Calculated properties

CaLaAgSe₃ (Cmcm, no. 63) was studied in r²SCAN+rVV10, where its second-order elastic constant C11 equals 102 GPa, its second-order elastic constant C12 equals 34.1 GPa, its second-order elastic constant C13 equals 25.1 GPa, its second-order elastic constant C22 equals 74.6 GPa, its second-order elastic constant C23 equals 31.7 GPa and its second-order elastic constant C33 equals 76.3 GPa.

Y₄NiCr₃O₁₂ (P1̄, no. 2) was studied in r²SCAN+U, where its second-order elastic constant C44 equals 119 GPa, its second-order elastic constant C55 equals 89.6 GPa, its second-order elastic constant C66 equals 105 GPa, its second-order elastic constant C14 equals 0.5 GPa, its second-order elastic constant C15 equals -4.1 GPa and its second-order elastic constant C16 equals 4.3 GPa.

Hf2FePd (P4/mmm) was studied in r2SCAN, where its second-order elastic constant C11 equals 239 GPa, its second-order elastic constant C12 equals 102 GPa, its second-order elastic constant C13 equals 115 GPa, its second-order elastic constant C33 equals 239 GPa, its second-order elastic constant C44 equals 51.4 GPa and its second-order elastic constant C66 equals 45.8 GPa.

GdYCu₂O₄ (P3̄m1, no. 164) was studied in r2SCAN, where its second-order elastic constant C11 equals 186 GPa, its second-order elastic constant C12 equals 69.0 GPa, its second-order elastic constant C13 equals 92.6 GPa, its second-order elastic constant C33 equals 276 GPa, its second-order elastic constant C44 equals 13.2 GPa and its second-order elastic constant C14 equals -0.2 GPa.

Hf₃VZn₈ (R3m, no. 160) was studied in r2SCAN, where its second-order elastic constant C11 equals 222 GPa, its second-order elastic constant C12 equals 74.6 GPa, its second-order elastic constant C13 equals 71.0 GPa, its second-order elastic constant C33 equals 226 GPa, its second-order elastic constant C44 equals 75.7 GPa and its second-order elastic constant C14 equals -2.2 GPa.

Within r2SCAN, LiCa₂Si₃ (Pnnm, no. 58) is found to have a second-order elastic constant C11 of 122 GPa, a second-order elastic constant C12 of 27.1 GPa, a second-order elastic constant C13 of 26.1 GPa, a second-order elastic constant C22 of 104 GPa, a second-order elastic constant C23 of 19.6 GPa and a second-order elastic constant C33 of 101 GPa.

Mg4Co2In5 (P2/m) was studied in r2SCAN, where its second-order elastic constant C11 equals 89.8 GPa, its second-order elastic constant C12 equals 40.8 GPa, its second-order elastic constant C13 equals 41.7 GPa, its second-order elastic constant C22 equals 79.0 GPa, its second-order elastic constant C23 equals 31.5 GPa and its second-order elastic constant C33 equals 106 GPa.

Within r2SCAN, ScMg₅Pd₆ (P2/m, no. 10) is found to have a second-order elastic constant C11 of 164 GPa, a second-order elastic constant C12 of 95.3 GPa, a second-order elastic constant C13 of 56.2 GPa, a second-order elastic constant C22 of 122 GPa, a second-order elastic constant C23 of 94.7 GPa and a second-order elastic constant C33 of 163 GPa.

C₁₂H₁₉BiN₂O₄S (Pc, no. 7) was studied in r²SCAN+rVV10, where its second-order elastic constant C11 equals 18.1 GPa, its second-order elastic constant C12 equals 3.5 GPa, its second-order elastic constant C13 equals 4.1 GPa, its second-order elastic constant C22 equals 21.3 GPa, its second-order elastic constant C23 equals 5.2 GPa and its second-order elastic constant C33 equals 16.3 GPa.

Nb₂Co₃Ir₃ (Pm, no. 6) was studied in r2SCAN, where its second-order elastic constant C11 equals 424 GPa, its second-order elastic constant C12 equals 135 GPa, its second-order elastic constant C13 equals 182 GPa, its second-order elastic constant C22 equals 463 GPa, its second-order elastic constant C23 equals 133 GPa and its second-order elastic constant C33 equals 434 GPa.

MnFe₃Si₈ (P4/mmm, no. 123) was studied in r2SCAN, where its second-order elastic constant C11 equals 294 GPa, its second-order elastic constant C12 equals 125 GPa, its second-order elastic constant C13 equals 111 GPa, its second-order elastic constant C33 equals 472 GPa, its second-order elastic constant C44 equals 139 GPa and its second-order elastic constant C66 equals 126 GPa.

Within r2SCAN, Ca₂BiGaO₆ (P2₁/c, no. 14) is found to have a second-order elastic constant C44 of 94.2 GPa, a second-order elastic constant C55 of 70.2 GPa, a second-order elastic constant C66 of 69.3 GPa, a second-order elastic constant C15 of 4.0 GPa, a second-order elastic constant C25 of 10.6 GPa and a second-order elastic constant C35 of -12.9 GPa.

Within r2SCAN, TaFeGe (Pnma, no. 62) is found to have a second-order elastic constant C44 of 99.4 GPa, a second-order elastic constant C55 of 76.5 GPa and a second-order elastic constant C66 of 157 GPa.

MgWO₄ (C2/c, no. 15) was studied in r2SCAN (remark: elastically unstable), where its second-order elastic constant C11 equals 287 GPa, its second-order elastic constant C12 equals 37.9 GPa, its second-order elastic constant C13 equals 101 GPa, its second-order elastic constant C22 equals 85.3 GPa, its second-order elastic constant C23 equals 51.1 GPa and its second-order elastic constant C33 equals 254 GPa.

Within r2SCAN, LaMgNi₂Ge₂ (P3̄m1, no. 164) is found to have a second-order elastic constant C11 of 196 GPa, a second-order elastic constant C12 of 66.2 GPa, a second-order elastic constant C13 of 59.0 GPa, a second-order elastic constant C33 of 162 GPa, a second-order elastic constant C44 of 54.3 GPa and a second-order elastic constant C14 of 25.0 GPa.

Within r²SCAN+rVV10, C₅H₈O₅ (C2, no. 5) is found to have a second-order elastic constant C11 of 25.0 GPa, a second-order elastic constant C12 of 11.1 GPa, a second-order elastic constant C13 of 17.5 GPa, a second-order elastic constant C22 of 18.6 GPa, a second-order elastic constant C23 of 9.3 GPa and a second-order elastic constant C33 of 35.4 GPa.

Within r²SCAN+rVV10, C₁₀H₈N₂O₆V₂Zn (P1̄, no. 2) is found to have a second-order elastic constant C44 of 9.5 GPa, a second-order elastic constant C55 of 22.6 GPa, a second-order elastic constant C66 of 11.4 GPa, a second-order elastic constant C14 of 1.4 GPa, a second-order elastic constant C15 of 4.9 GPa and a second-order elastic constant C16 of 6.2 GPa.

YRhGe (Pnma, no. 62) was studied in r2SCAN, where its second-order elastic constant C11 equals 206 GPa, its second-order elastic constant C12 equals 68.9 GPa, its second-order elastic constant C13 equals 89.0 GPa, its second-order elastic constant C22 equals 216 GPa, its second-order elastic constant C23 equals 116 GPa and its second-order elastic constant C33 equals 177 GPa.

Within r2SCAN, Ag₂S (Cmcm, no. 63) is found to have a second-order elastic constant C44 of 5.3 GPa, a second-order elastic constant C55 of 8.5 GPa and a second-order elastic constant C66 of 8.6 GPa.

Within r2SCAN, Y₃Mg₃PdCuAl (P6̄, no. 174) is found to have a second-order elastic constant C11 of 91.3 GPa, a second-order elastic constant C12 of 41.6 GPa, a second-order elastic constant C13 of 58.9 GPa, a second-order elastic constant C33 of 84.7 GPa and a second-order elastic constant C44 of 45.0 GPa.

Sr₅PdP (P2₁/m, no. 11) was studied in r²SCAN+rVV10, where its second-order elastic constant C46 equals -2.4 GPa.

Within r2SCAN, SmPtAl (Pnma, no. 62) is found to have a second-order elastic constant C11 of 159 GPa, a second-order elastic constant C12 of 85.8 GPa, a second-order elastic constant C13 of 96.2 GPa, a second-order elastic constant C22 of 164 GPa, a second-order elastic constant C23 of 96.6 GPa and a second-order elastic constant C33 of 154 GPa.

Within r2SCAN, Ca3Ni2 (Cmmm) is found to have a second-order elastic constant C44 of 27.9 GPa, a second-order elastic constant C55 of 21.2 GPa and a second-order elastic constant C66 of 23.6 GPa.

La2Ag3Zn4Al (P-4m2) was studied in r2SCAN, where its second-order elastic constant C11 equals 100 GPa, its second-order elastic constant C12 equals 55.3 GPa, its second-order elastic constant C13 equals 71.7 GPa, its second-order elastic constant C33 equals 92.3 GPa, its second-order elastic constant C44 equals 24.7 GPa and its second-order elastic constant C66 equals 6.5 GPa.